DFT results

## La2Ge3Si (space group No. 69)
DFT (r2SCAN) results
volume of the unit cell (48 atoms): 1136 Å³

## Mo2Rh3 (space group No. 164)
DFT-PBEsol results
cell volume: 143.4 Å³
number of formula units Z: 2

## SrCdO2 (space group No. 123)
DFT-PBE results
volume of the unit cell: 62.36 Å³
number of formula units Z: 1
volume per atom: 15.59 Å³

## HgIn2TeSe3 (space group No. 8)
PET-OMAD-S (machine-learned potential) results
cell volume V (14 atoms): 420.4 Å³

## Cs2Hg3S4 (space group No. 72)
revPBE+D3 results
volume of the conventional unit cell: 1064 Å³
number of atoms in the cell: 36

## PbHgSSe (space group No. 156)
DFT (r2SCAN) results
cell volume V (4 atoms): 114.6 Å³

## Y2PdGe (space group Amm2)
DFT-PBEsol results
volume of the unit cell (Z = 2): 176.9 Å³

## PtPd5GeSi2 (space group No. 38)
SevenNet-l3i5 (machine-learned potential) results
cell volume: 269.8 Å³
number of formula units Z: 2

## B1 RbBr
DFT-PBE results
unit-cell volume (Z = 4): 346.2 Å³
volume per atom: 43.27 Å³

## Y2RhPt3Ge4 (space group P-4m2)
DFT (r2SCAN) results
unit cell volume (Z = 1): 180.9 Å³

## RuRhGeAs3 (space group Pm)
DFT (r2SCAN) results
unit cell volume (Z = 1): 101.5 Å³
volume per atom: 16.92 Å³

## CoPdFe6Pt2Ni6 (space group No. 8)
PET-OMat-S (machine-learned potential) results
cell volume V (32 atoms): 367.0 Å³

## TiSnS3Se (space group No. 156)
PBE+D3(BJ) results
volume of the conventional unit cell: 128.0 Å³
number of atoms in the cell: 6
volume per atom: 21.33 Å³

## Ga3AlO6 (space group No. 8)
SevenNet-0+D3(BJ) (machine-learned potential) results
unit-cell volume: 209.3 Å³
number of atoms in the cell: 20
volume per atom: 10.47 Å³

## AlBP2 (space group No. 164)
PBE+D3(BJ) results
unit-cell volume: 113.8 Å³
number of atoms in the cell: 8
volume per atom: 14.23 Å³

## Mg5SnBr12 (space group No. 12)
r2SCAN+rVV10 results
unit cell volume (Z = 2): 999.4 Å³